Calculated properties

[r2SCAN+rVV10] glassy C0.64H0.26B0.1 (2.076 g/cm3) (remark: a learned potential made the glass): phonon entropy S_ph (T = 300 K) = 0.639 k_B per atom, ZPVE = 197 meV per atom